optB88-vdW predicts that hexagonal CuHfGe in P6$_{3}$/mmc has a cell volume V (6 atoms) of 97.24 Å³.